Formula & Symmetry & Method & Result \\
\hline
δ-MoN-type MoN (0001)–Re (0001) interface & - & r2SCAN+rVV10 & work of interfacial separation per unit area 4.08 J m⁻²; min(W$_{sep}$, 2γ_metal) 4.08 J m⁻²; equilibrium wetting angle θ$_{eq}$ 74 °; interlayer distance at the interface 1.06 Å \\
monoclinic Ag1 Ba1 Cl4 K1 & P2$_1$/m & r2SCAN+rVV10 & distance to the convex hull 77 meV per atom; cohesive energy 3.72 eV/atom; volumetric mass density 3.52 g cm⁻³ \\